rhombohedral RbErTe₂ (R-3m) by MACE-MPA-0 (machine-learned potential) => lowest zone-centre optic mode frequency (negative when imaginary) 54.61 cm⁻¹
hexagonal Ti₃Pd₂PtIn₃ (P-62m), uniaxial strain ∥ [0001]: +1.2% by PET-OMat-S (machine-learned potential) => volume per atom 18.1 Å3/atom